Computed values

When LaFe₂SnO₆ (space group P1) is calculated with r²SCAN+U, the vibrational free energy (50 K) is 60 meV/atom, the vibrational free energy (100 K) is 58 meV/atom, the vibrational free energy (200 K) is 49 meV/atom, the vibrational free energy (298 K) is 31 meV/atom, the vibrational free energy (600 K) is -61 meV/atom and the vibrational free energy (1000 K) is -238 meV/atom.

We ran r²SCAN+rVV10 on RbAsS₃ (space group Immm) and found that its formation energy is -0.59 eV per atom.

We ran r²SCAN+rVV10 with HSE06 band edges on an As monovacancy (V_As) in CuAu-ordered InAlAs₂ (remark: further charges may be stable) and found that its emission width at 300 K (hole capture at charge -1) is 0.43 eV.

We ran r²SCAN+U on Fe₂Mo₃O₁₂ (iron(III) molybdate) (space group P1̄) and found that its elastic constant (C11) is 121 GPa, its elastic constant (C12) is 19.8 GPa, its elastic constant (C13) is 51.5 GPa, its elastic constant (C22) is 68.7 GPa, its elastic constant (C23) is 46.8 GPa and its elastic constant (C33) is 111 GPa.